r2SCAN+rVV10 predicts that hexagonal PdTe(10-10) with a body-centered cubic Li(100) overlayer has a work of separation W_sep of 2.12 J/m2, a shortest nearest-neighbor distance across the interface of 2.54 angstrom and a work function of the film minus that of the substrate of -1.89 eV. r2SCAN+rVV10 gives hexagonal CdS(11-20) with a trigonal HfSe2(0001) overlayer a work of separation W_sep of 0.248 J/m2, a shortest nearest-neighbor distance across the interface of 3.44 angstrom and an interface dipole of -0.264 eV. r2SCAN+rVV10 predicts that the wolframite-structured InTaO4(010)–Re(0001) interface (remark: this method failed a lab check: a work of adhesion's change between two substrates) has a work of separation W_sep of 1.76 J/m2, an adhesion work (no more than twice the surface energy of the metal) of 1.76 J/m2 and a contact angle of 117 degrees. r2SCAN+rVV10 predicts that orthorhombic La2TiO5(001) with a cubic SrTiO3(110) overlayer has a work of separation W_sep of 1.60 J/m2, a shortest nearest-neighbor distance across the interface of 1.92 angstrom and an interface dipole of 1.63 eV. r2SCAN+rVV10 predicts that P42/mnm IrO2(110) on P42/mnm MgF2(110) (remark: this method failed a lab check: work of separation) has a work of separation W_sep of 2.25 J/m2. r2SCAN+rVV10 predicts that rhombohedral NiCl2(0001) with a trigonal Ge2As2Te5(0001) overlayer has a work of separation W_sep of 0.24 J/m2, a shortest nearest-neighbor distance across the interface of 3.76 angstrom and an interface dipole of -0.83 eV. r2SCAN+rVV10 predicts that P3121 BaZnO2(10-10) on Pna21 BeSiN2(100) has a work of separation W_sep of 2.65 J/m2, a shortest nearest-neighbor distance across the interface of 1.62 angstrom and an interface dipole of -2.64 eV. r2SCAN+rVV10 gives triclinic Nb2Se9(001) with a cubic ZnGa2O4(100) overlayer a work of separation W_sep of 0.74 J/m2, a shortest nearest-neighbor distance across the interface of 2.06 angstrom and an interface dipole of 0.22 eV.